DFT results

Q: What does HLE17 give for ordered Mg<sub>0.2</sub>Cd<sub>0.8</sub>Se in I-4?
A: The electron effective mass is 0.17 m_e.

Task: estimate the r2SCAN meta-GGA result for MgIrIn in Pmmm.
Answer: unscreened plasma energy of free electrons 6.42 eV, least unscreened plasma energy over polarisations 5.45 eV, lowest plasmon 12.66 eV, plasmonic quality −ε1/ε2 at 633 nm 0.31, sunlight absorbed by an opaque piece 42 % and daylight through a 10 nm film 59 %

Q: What does r2SCAN meta-GGA give for ordered Mg<sub>0.5</sub>Zn<sub>0.5</sub>TiPt<sub>2</sub> in R-3m?
A: The resistivity times mean free path along worst axis is 9.59 ×10⁻¹⁶ Ω m².

Q: What does r2SCAN meta-GGA give for lithium gadolinium tetraphosphate (LiGdP<sub>4</sub>O<sub>12</sub>) in C2/c?
A: The nearest neighbours (P–O) is 1.49 Å, the nearest neighbours (Li–O) is 1.95 Å and the nearest neighbours (Gd–O) is 2.32 Å.

Task: estimate the r2SCAN+rVV10 result for ZrI<sub>2</sub>Br in Cmcm.
Answer: resistivity times mean free path along worst axis 765 ×10⁻¹⁶ Ω m²

Task: estimate the r2SCAN meta-GGA result for Na<sub>2</sub>PdS<sub>2</sub> in Cmc2<sub>1</sub>.
Answer: electron mass (along a) 0.30 m_e, electron mass (along c) 1.6 m_e and electron mass (along b) 6.6 m_e

Task: estimate the r2SCAN+rVV10 result for C3H14Cl5N in Cc.
Answer: shear modulus 4.4 GPa, Young's modulus 11.4 GPa, Poisson ratio 0.29, density 1.45 g/cm³, hydrostatic bulk modulus 9.1 GPa and universal anisotropy index 0.48

Task: estimate the r2SCAN+rVV10 result for Cs<sub>2</sub>NaGeSb<sub>2</sub> in Ibam.
Answer: field gradient Vzz (Cs) -3.32 ×10²¹ V/m², field gradient's asymmetry (Cs) 0.47, quadrupole coupling size (Cs) 0.276 MHz, highest NQR line (Cs) 0.058 MHz, field gradient Vzz (Na) 0.85 ×10²¹ V/m² and field gradient's asymmetry (Na) 0.07

Q: What does the study of a defect (r2SCAN+rVV10, against HSE06's band edges) give for interstitial H in AlSbTe3 in R3m?
A: The defect's formation energy in mid-gap, under the growth that favours it is 0.85 eV.

Task: estimate the r2SCAN+rVV10 result for Cu<sub>2</sub>HgGeTeSe<sub>3</sub> in Cm.
Answer: mean phonon frequency 134 cm-1, Debye temperature of the mean phonon frequency 256 K, widest phonon gap 31 cm-1, zero point energy 24.8 meV/atom and isochoric specific heat at 298 K 0.250 J/(g K)

Task: estimate the r2SCAN+rVV10 result for aurivilliusite (Hg<sub>2</sub>OI).
Answer: mean phonon frequency (Hg) 78 cm-1, mean phonon frequency (O) 386 cm-1 and mean phonon frequency (I) 64 cm-1

Task: estimate the HSE06 hybrid DFT result for Lu(NO3)(OH)2 in P21.
Answer: computed layer band gap 5.92 eV

Task: estimate the rVV10 result for Cl3IPt in C2/m (+2.4% biaxial strain in the (001) plane, other dimensions held) (remark: without LO-TO splitting).
Answer: highest zone-center phonon 297 cm-1

Q: What does HSE06 hybrid DFT give for roemerite (Fe<sub>3</sub>(SO<sub>4</sub>)<sub>4</sub>·14H<sub>2</sub>O)?
A: The computed band gap is 0.35 eV.

Task: estimate the r2SCAN meta-GGA result for Mg<sub>2</sub>HfIn in P4/mmm.
Answer: interband ε2 (3 eV) 12 and interband ε2 (5 eV) 10

Task: estimate the PET-OMAD-S (machine-learned potential) result for w-indium nitride (+4.5% [1-100]/[0001] shear strain).
Answer: lowest optical phonon at the zone centre (negative if imaginary) 80.34 cm⁻¹

Q: What does DFT-LDA give for a neutral interstitial oxygen atom in In<sub>5</sub>Bi in R32 (In-rich limit, 24-atom supercell) (remark: doubtful: it includes the strain energy of another functional's geometry)?
A: The formation energy is -2.30 eV.

Task: estimate the r2SCAN+rVV10 result for the Th(111)/CaF<sub>2</sub>(111) interface.
Answer: shortest distance across 2.53 Å

Q: What does r2SCAN meta-GGA give for Sr<sub>6</sub>PdCu in R-3?
A: The nearest neighbours (Sr–Pd) is 3.04 Å and the nearest neighbours (Sr–Cu) is 3.09 Å.

Task: estimate the DFT (PBEsol) result for GdSb<sub>2</sub>O<sub>4</sub>Cl in P4/mmm.
Answer: magnetic moment 0.88 μB/atom

Q: What does r2SCAN+U shifted to the HSE06 gap give for KLi2MoF6 in C2?
A: The refractive index at 589 nm (along b) is 1.44, the refractive index at 589 nm (at 18° from c) is 1.45 and the refractive index at 589 nm (at 21° from a) is 1.46.

Task: estimate the r2SCAN meta-GGA result for Rb2Zr(AsO4)2 in P-3.
Answer: formation energy -2.18 eV/atom

Q: What does r2SCAN+rVV10 give for P-3m1 NiTe2(0001) on P63/m AcCl3(10-10)?
A: The shortest distance across is 3.20 Å and the interface dipole is -0.171 eV.

Task: estimate the r2SCAN meta-GGA result for LuRuGe in Pnma.
Answer: unscreened plasma energy of free electrons 3.24 eV, least unscreened plasma energy over polarisations 2.22 eV, lowest plasmon 17.65 eV, sunlight absorbed by an opaque piece 48 %, daylight through a 10 nm film 27 % and width of hyperbolic range 0.00 eV